Computed values

formula, symmetry, functional, compression modulus [GPa]
Zn5In2Te8, "I-4m2, no. 119", r²SCAN+rVV10, 42
Mo2CrB2, "P4/mbm, no. 127", r2SCAN meta-GGA, 291
Mg4NbRh4Ga, Amm2, r2SCAN meta-GGA, 105
TaWGe2Si2, "P4/mmm, no. 123", SevenNet-l3i5 (machine-learned potential), 189